Computed values

[r2SCAN+rVV10] amorphous Si81Y13La6 oxide (remark: a learned potential made the glass; this method failed its lab check; its conductivities tend to be low): 100 K thermal conductivity by the Allen-Feldman (AF) method = 0.392 W m-1 K-1, 150 K thermal conductivity by the Allen-Feldman (AF) method = 0.532 W m-1 K-1, 200 K thermal conductivity by the Allen-Feldman (AF) method = 0.629 W m-1 K-1, 250 K thermal conductivity by the Allen-Feldman (AF) method = 0.700 W m-1 K-1, 400 K thermal conductivity by the Allen-Feldman (AF) method = 0.831 W m-1 K-1, 500 K thermal conductivity by the Allen-Feldman (AF) method = 0.879 W m-1 K-1
[HSE12s] Ti5Co2 [C2/c], ε_[010] = -1%, uniaxial (remark: doubtful: the average over energy may be far from the value at the Fermi level itself, and can even change the other way): DOS within ~0.4 eV of E_F = 0.482 states/eV per atom
[r2SCAN+rVV10] C6H16N4O6 [P21/c]: electron effective mass m* = 28.00 m0
[HSE12s] GdScCu4 [Pmma]: net magnetization = 1.25 Bohr magnetons per atom
[DFT-HSE06] ordoñezite (zinc antimonate), nitrogen on the oxygen site, 4f site at (0.31, 0.31, 0): trap level E_t − E_v (2+/3+) = 0.35 eV, trap depth E_c − E_t (2+/3+) = 2.41 eV, trap level E_t − E_v (1−/0) = 2.40 eV, trap depth E_c − E_t (1−/0) = 0.37 eV
[DFT-r2SCAN] Ti5Mn2Ga [I4/mmm]: E_form = -0.21 eV atom⁻¹
[DFT-r2SCAN] VZn2 [I4/mmm]: optical dielectric constant (real part, 633 nm) = 8.6, ε″(633 nm) = 29
[DFT (LDA)] TiMo2S8 [C2/m] (remark: doubtful: it includes the strain energy of another functional's geometry): E_form = -0.71 eV atom⁻¹